{"formula": "Hf₃Mn₂Ag", "sg": "P4/mmm", "xc": "r2SCAN", "cell volume V (6 atoms) [Å³]": 101.4, "volume per atom [Å³]": 16.90}
{"formula": "MgAl2P2S", "sg": "Pmn21", "xc": "HSEsol", "cell volume V (Z = 2) [Å³]": 251.0, "volume per atom [Å³]": 20.92}
{"formula": "Li₂CuP", "sg": "F-43m", "xc": "r²SCAN+rVV10", "cell volume V [Å³]": 187.7, "number of atoms in the cell": 16, "volume per atom [Å³]": 11.73}
{"formula": "Fe₂Pt₂PdNi", "sg": "Cm", "xc": "r2SCAN", "cell volume V (Z = 2) [Å³]": 163.4, "volume per atom [Å³]": 13.62}
{"formula": "Na₄TaSb₃O₁₂", "sg": "P-1", "xc": "PBE", "cell volume V [Å³]": 237.5, "number of atoms in the cell": 20}
{"formula": "Ti₃Ta₃C₄Si₂", "sg": "P3m1", "xc": "r2SCAN", "cell volume V (Z = 1) [Å³]": 149.3}
{"formula": "BaSrZr₂O₆", "sg": "P-6m2", "xc": "PBEsol", "cell volume V [Å³]": 447.3, "number of atoms in the cell": 30}
{"formula": "AgScGeO₄", "sg": "I-4", "xc": "MS1", "cell volume V (Z = 2) [Å³]": 233.7}
{"formula": "Heusler FeCo2Ge", "sg": "Fm-3m", "xc": "PBEsol", "cell volume V (Z = 4) [Å³]": 180.2}
{"formula": "Na₃WSb₃Te₂O₁₈", "sg": "P3", "xc": "r²SCAN+rVV10", "cell volume V [Å³]": 324.3, "number of atoms in the cell": 27}
{"formula": "Pb4Sn2S4TeSe", "sg": "Amm2", "xc": "PET-OMat-S (machine-learned potential)", "cell volume V [Å³]": 706.0, "number of atoms in the cell": 24}
{"formula": "Zr2InC", "sg": "R3m", "xc": "AM05", "cell volume V (hexagonal axes, Z = 3) [Å³]": 214.8}
{"formula": "LiZnN", "sg": "F-43m", "xc": "PBE+D3", "cell volume V [Å³]": 113.9, "number of atoms in the cell": 12, "volume per atom [Å³]": 9.490}
{"formula": "PdPtAl", "sg": "Pnma", "xc": "r2SCAN", "cell volume V (Z = 4) [Å³]": 173.4}
{"formula": "Cs₄In₄Si₄O₁₅", "sg": "P1", "xc": "r²SCANh", "cell volume V [Å³]": 460.9, "number of formula units Z": 1}
{"formula": "AlClBrI", "sg": "P2₁/m", "xc": "PET-MAD-S 1.6+D3(BJ) (machine-learned potential)", "cell volume V [Å³]": 281.1, "number of formula units Z": 2, "volume per atom [Å³]": 35.13}
{"formula": "Ti2NbV2B6", "sg": "Cmmm", "xc": "r2SCAN", "cell volume V (22 atoms) [Å³]": 211.2}
{"formula": "MgAs₂O₆", "sg": "P4₂/mnm", "xc": "PBEsol", "cell volume V (Z = 2) [Å³]": 171.9}
{"formula": "Ti₂CN", "sg": "P4/mmm", "xc": "SevenNet-0 (machine-learned potential)", "cell volume V (Z = 1) [Å³]": 39.42}
{"formula": "CaMgPd6", "sg": "P4/mmm", "xc": "r2SCAN", "cell volume V (Z = 1) [Å³]": 129.1}
{"formula": "CaCu2Se2", "sg": "P-3m1", "xc": "SevenNet-0 (machine-learned potential)", "cell volume V (Z = 1) [Å³]": 99.69}
{"formula": "K4PbPu3O12", "sg": "Im-3m", "xc": "r2SCAN", "cell volume V [Å³]": 640.8, "number of formula units Z": 2}
{"formula": "Ga₇AlS₈", "sg": "P3m1", "xc": "HSE06+D3", "cell volume V [Å³]": 352.3, "number of atoms in the cell": 16, "volume per atom [Å³]": 22.02}
{"formula": "KMnFeAs₂", "sg": "Cmme", "xc": "PBEsol", "cell volume V (20 atoms) [Å³]": 382.2}
{"formula": "Ge-I", "xc": "LDA", "cell volume V (8 atoms) [Å³]": 174.7}
{"formula": "HgTe", "sg": "P3221", "xc": "PBEsol", "cell volume V (Z = 3) [Å³]": 174.7}
{"formula": "CsRbMgSe₂", "sg": "I-4m2", "xc": "r2SCAN", "cell volume V (10 atoms) [Å³]": 379.6, "volume per atom [Å³]": 37.96}
{"formula": "Rh₆Pt", "sg": "C2/m", "xc": "GFN1-xTB (tight binding)", "cell volume V (14 atoms) [Å³]": 206.9, "volume per atom [Å³]": 14.78}
{"formula": "TlP2N3F2", "sg": "Fdd2", "xc": "r2SCAN", "cell volume V (64 atoms) [Å³]": 901.8}
{"formula": "ZrPd2In", "sg": "P63/mmc", "xc": "r²SCAN+rVV10", "cell volume V (8 atoms) [Å³]": 146.9}
{"formula": "SrBiO3", "sg": "R-3", "xc": "SevenNet-l3i5 (machine-learned potential)", "cell volume V (hexagonal axes) [Å³]": 487.7, "number of formula units Z": 6}
{"formula": "Na₅CN₂", "sg": "P-3m1", "xc": "r2SCAN", "cell volume V (8 atoms) [Å³]": 223.8, "volume per atom [Å³]": 27.97}